DFT results

| Crystal | Symmetry | Case | Functional | G0W0(r2SCAN+U) quasiparticle gap [eV] | Smallest same-spin direct gap from G0W0 on top of r²SCAN+U [eV] | Energy separation between spin-up and spin-down conduction band minima from single-shot GW on r2SCAN+U [eV] | Exchange splitting of the valence band maximum from G₀W₀ on top of r²SCAN+U [eV] |
|---|---|---|---|---|---|---|---|
| O6ScV2 | Cm, no. 8 | start: r²SCAN+U | G0W0@r²SCAN+U | 1.39 | 1.46 | 0.06 | 2.92 |